Calculated properties

crystal & symmetry & system & method & result \\
\hline
AgScO$_2$(01$\bar{1}$2) with a CdTe(100) overlayer & - & - & r²SCAN+rVV10 with HSE06 band edges & valence offset (film less substrate) 1.48 eV; conduction offset (film less substrate) -0.75 eV \\
Ag$_2$MgSnTe$_4$ & I$\bar{4}$ & - & r²SCAN+rVV10 & elastic constant (C11) 52.6 GPa; elastic constant (C12) 37.5 GPa; elastic constant (C13) 37.7 GPa; elastic constant (C33) 52.0 GPa; elastic constant (C44) 17.7 GPa; elastic constant (C66) 18.1 GPa \\
RbLiRuCl$_6$ & P312 & - & r²SCAN+rVV10 & quadrupole coupling size (Li) 0.018 MHz; highest NQR line (Li) 0.009 MHz; field gradient Vzz (Ru) -21.4 ×10²¹ V/m²; field gradient's asymmetry (Ru) 0.00; quadrupole coupling size (Ru) 238 MHz; highest NQR line (Ru) 71.3 MHz \\
ThFe2SiC & Cmcm & double counting: fixed, bands: pbesol, kelvin: 600 & PBEsol+DMFT at 600 K with a fixed double counting & magnetic ions' share of the states at the poorer edge of the gap by DMFT, taken as 0 if there is no gap or a wide band sets it 0.00 % \\